VCrMn2 [Fm-3m] by r2SCAN -> ⟨V_Bader⟩(V) 12.1 Å³, ⟨V_Bader⟩(Cr) 13.6 Å³, ⟨V_Bader⟩(Mn) 14.8 Å³
NaNiIrO4 (sodium nickel iridium oxide) [Imma] by r²SCAN+U -> ⟨V_Bader⟩(Na) 8.6 Å³, ⟨V_Bader⟩(Ni) 9.3 Å³, ⟨V_Bader⟩(Ir) 12.2 Å³, ⟨V_Bader⟩(O) 13.3 Å³
BaZrCl6 (barium zirconium chloride) [C2/c] by r²SCAN+rVV10 -> ⟨V_Bader⟩(Ba) 26.0 Å³, ⟨V_Bader⟩(Zr) 11.5 Å³, ⟨V_Bader⟩(Cl) 31.7 Å³
intermetallic Pd4PtAu3 [I4/mmm] by r2SCAN -> ⟨V_Bader⟩(Pd) 14.8 Å³, ⟨V_Bader⟩(Pt) 17.0 Å³, ⟨V_Bader⟩(Au) 17.0 Å³
La4SnP2 (lanthanum tin phosphide) [I-42d] by r²SCAN+rVV10 -> ⟨V_Bader⟩(La) 24.5 Å³, ⟨V_Bader⟩(Sn) 39.4 Å³, ⟨V_Bader⟩(P) 31.4 Å³
KBiSnBr6 (potassium bismuth tin bromide) [P4_2nm] by r²SCAN+rVV10 -> ⟨V_Bader⟩(K) 21.3 Å³, ⟨V_Bader⟩(Bi) 22.3 Å³, ⟨V_Bader⟩(Sn) 23.6 Å³, ⟨V_Bader⟩(Br) 42.5 Å³
Ba2Ag8Se7 (barium silver selenide) [Pmn2_1] by r2SCAN -> ⟨V_Bader⟩(Ag) 20.5 Å³, ⟨V_Bader⟩(Ba) 27.0 Å³, ⟨V_Bader⟩(Se) 28.9 Å³
Rh2YB2C [I4/mmm] by r2SCAN -> ⟨V_Bader⟩(Y) 14.0 Å³, ⟨V_Bader⟩(Rh) 16.5 Å³, ⟨V_Bader⟩(B) 5.5 Å³, ⟨V_Bader⟩(C) 15.5 Å³